{"compound": "Ba₃Ga₂Sn₂", "space_group": "#71", "method": "DFT-r2SCAN", "energy above the convex hull [meV per atom]": 0.0, "cohesive energy per atom [eV/atom]": 3.36, "DOS(EF) [per eV per atom]": 0.32, "unrenormalised electronic heat capacity coefficient [mJ/(mol K²)]": 5.18, "mass density [g/cm^3]": 5.33, "heat of formation with spin-orbit effects included [eV/atom]": -0.741}
{"compound": "MoCo₂Rh", "space_group": "#63", "method": "DFT-r2SCAN", "energy above the convex hull [meV per atom]": 70, "cohesive energy per atom [eV/atom]": 5.16, "DOS(EF) [per eV per atom]": 0.54, "unrenormalised electronic heat capacity coefficient [mJ/(mol K²)]": 5.04, "mass density [g/cm^3]": 10.53}
{"compound": "ScNbRh₆", "space_group": "#187", "method": "DFT-r2SCAN", "energy above the convex hull [meV per atom]": 30, "cohesive energy per atom [eV/atom]": 5.98, "DOS(EF) [per eV per atom]": 0.65, "unrenormalised electronic heat capacity coefficient [mJ/(mol K²)]": 12.32, "mass density [g/cm^3]": 10.7}
{"compound": "LaRh₆Sn₄", "space_group": "#187", "method": "DFT-r2SCAN", "energy above the convex hull [meV per atom]": 14, "cohesive energy per atom [eV/atom]": 5.10, "DOS(EF) [per eV per atom]": 0.38, "unrenormalised electronic heat capacity coefficient [mJ/(mol K²)]": 9.8, "mass density [g/cm^3]": 10.08, "heat of formation with spin-orbit effects included [eV/atom]": -0.589}